When the Cmcm TaB(111)/C2/c Y2MoO6(100) interface is calculated with r²SCAN+rVV10 with HSE06 band edges (remark: this method failed a lab check: a barrier's change between two metals on one substrate), the n-type Schottky barrier is 0.367 eV and the p-type Schottky barrier is 2.96 eV.